crystal, symmetry, theory, result
SrCo(AsO4)(OH), "P212121, orthorhombic", r²SCAN+U, bulk over shear modulus 1.98; longitudinal sound speed 5.61 km/s; transverse sound speed 3.08 km/s; mean sound speed 3.43 km/s; Debye temperature 449 K; minimum lattice thermal conductivity 1.3 W/(m K)
C12H9CdCl2N3, "P-1, triclinic", HSE06 hybrid DFT, computed least direct gap 3.43 eV; computed band gap with spin-orbit coupling 3.43 eV